Computed values

compound & symmetry & case & method & remark & result \\
\hline
infinite-layer LaNiO$_2$ & - & - & HSE06 & - & cell volume per atom 13 Å³/atom \\
Pb$_4$MnTi$_3$O$_{12}$ & I4mm & carriers: holes & HSE06 & without spin-orbit coupling & minimum vertical separation between the two highest valence bands near the VBM (HSE06) 0.00 eV \\
ZrNbIr$_6$ & P4/mmm & - & r2SCAN & - & C11 595 GPa; C12 121 GPa; C13 220 GPa; C33 509 GPa; C44 244 GPa; C66 143 GPa \\
ZnAl$_2$O$_4$(110) on top of Cu$_3$NbSe$_4$(110) & - & - & r²SCAN+rVV10 with HSE06 band edges & - & valence band discontinuity ΔE$_v$ (positive if higher in ZnAl$_2$O$_4$) -2.85 eV; conduction band discontinuity ΔE$_c$ (positive if higher in ZnAl$_2$O$_4$) 1.04 eV \\
LaTaO$_4$(100) on top of Si(100), fit 3 & - & - & r²SCAN+rVV10 with HSE06 band edges & - & valence band discontinuity ΔE$_v$ (positive if higher in LaTaO$_4$) -4.18 eV; conduction band discontinuity ΔE$_c$ (positive if higher in LaTaO$_4$) -0.294 eV \\
Hg(PF$_6$)Cl & C2 & - & r²SCAN+rVV10 & - & electron effective mass along the c axis 0.20 m_e; b-axis electron effective mass 1.2 m_e; effective electron mass along a* 1.7 m_e \\
Hf$_2$NiCu$_3$ & P4mm & - & r2SCAN & - & N_5d(E$_F$) of Hf in states/(eV·Hf atom) 0.54; N_3d(E$_F$) of Ni in states/(eV·Ni atom) 0.22; N_3d(E$_F$) of Cu in states/(eV·Cu atom) 0.059 \\
Ti$_2$Co$_2$Ga & P4/mbm & - & r2SCAN & - & electric field gradient (EFG) V$_{zz}$ at titanium nuclei 4.27 ×10²¹ V/m²; asymmetry parameter η of the Ti EFG tensor 0.20; absolute value of the nuclear quadrupole coupling constant of titanium 25.5 MHz; highest nuclear quadrupole resonance frequency of titanium 5.44 MHz; electric field gradient (EFG) V$_{zz}$ at cobalt nuclei 4.61 ×10²¹ V/m²; asymmetry parameter η of the Co EFG tensor 0.64 \\
Hf$_3$Ti$_2$Sb$_3$ & P6$_3$/mcm & (11$\bar{2}$2) facet & r2SCAN & - & vacuum work function 3.8 eV \\
Cs4Ce3ThTe8 & R-3m & - & r²SCAN+rVV10 & - & net spin moment 0.1 Bohr magnetons per atom \\
Li$_2$V(PO$_4$)F$_2$ & P2$_1$/c & - & r²SCAN+U & - & enthalpy of formation -2.8 eV/atom \\
Pd$_2$AgAl$_8$ & C2/m & - & r2SCAN & - & modulus of elasticity in shear 56.6 GPa; Young's modulus 145 GPa; Poisson ratio (ν) 0.28; calculated density 5.06 g/cm³; K 111 GPa; universal anisotropy index A^U 0.23 \\
Sc4Pt3Cu & R-3m & - & r2SCAN & - & volume-normalized absorption cross section of a small nanosphere in water (400–700 nm) 31 μm²/μm³; volume-normalized absorption cross section of a small nanosphere in water (700–1350 nm) 5.6 μm²/μm³ \\
BaScB$_2$O$_6$ & R$\bar{3}$ & - & SevenNet-0 (machine-learned potential) & - & Voigt–Reuss–Hill shear modulus 25.05 GPa; VRH-averaged elastic modulus E 67.03 GPa; C$_{11}$ 141.9 GPa; C$_{12}$ 61.81 GPa; C$_{13}$ 48.05 GPa; C$_{33}$ 69.74 GPa \\
non-crystalline Si$_{27.6}$Y$_{2.8}$Sr$_{2.4}$Al$_{2.1}$O$_{65}$ & - & - & a learned potential & - & mass density (ρ) 2.621 g/cm³; number density of atoms 67.594 atoms/nm³; mean cation co-ordination number 4.367 \\
SrGeF$_6$ & Fm$\bar{3}$m & (110) facet, 14.9 Å thick film & HSE06 & - & mean distance to the closest neighbouring atom 1.868 Å; slab thickness between the outermost nuclei 14.35 Å; minimum distance between any two atoms 1.734 Å \\
Li$_3$SrMnN$_3$ & R$\bar{3}$ & - & r2SCAN & - & convex hull distance ΔE$_{hull}$ 0.0 meV/atom; cohesive energy per atom 3.78 eV/atom; calculated density 3.67 g/cm³ \\
SrSc$_2$HfO$_6$ & R3 & - & r2SCAN & - & wavenumber of the lowest-lying optical phonon at the Brillouin zone centre (negative if imaginary) 115.8 cm⁻¹ \\
Lu(SeO$_3$)F & P$\bar{1}$ & - & r²SCAN+rVV10 & - & cell volume per atom 15 Å³/atom \\
NaBiF6 & R-3 & - & an optimally tuned hybrid (PBE-based, with a spin-orbit correction) & - & min. direct gap minus E$_g$ (optimally tuned hybrid DFT) 0.03 eV \\
Cs$_2$MnF$_5$ & P4/mmm & - & r²SCAN+U & - & maximum phonon frequency 600 cm⁻¹; highest zone-center longitudinal optical phonon frequency 595 cm⁻¹; mean phonon frequency 214 cm⁻¹; Debye temperature from the first moment of the phonon density of states 410 K; width of the largest phonon bandgap 116 cm⁻¹; zero-point energy (ZPE) 39.8 meV/atom \\
TiN(001) in contact with B-ended W$_2$B(001) & - & - & r²SCAN+rVV10 & - & work of separation 2.15 J/m²; W$_{adh}$ (upper limit 2 × metal surface energy) 2.15 J/m²; θ$_c$ 78 °; separation between the metal and substrate slabs 1.38 Å \\
La$_6$RuIr$_2$Au & R3 & - & r2SCAN & - & unscreened Drude plasma frequency ħω_p 2.09 eV; lowest bare plasma energy over all polarisations 2.03 eV; energy of the lowest plasmon mode 11.09 eV; solar energy absorption of an opaque layer 47 %; T$_{vis}$ of a 10 nm film 26 %; width of the energy range where the principal components of Re ε differ in sign 0.00 eV \\
Ba$_3$AlHO$_4$ & Pnma & temp. 300 K & r2SCAN & - & κ$_{ph}$ 1.8 W m-1 K-1; lattice contribution to thermal conductivity in the isotopically pure limit 1.8 W m-1 K-1; κ$_L$ at 100 nm grain size 1.4 W m-1 K-1; lattice thermal diffusivity 0.96 mm²/s; constant-volume volumetric heat capacity ρc_v 1.88 MJ/(m³ K); heat-capacity-weighted mean anharmonic linewidth relative to frequency (%) 3.9 \\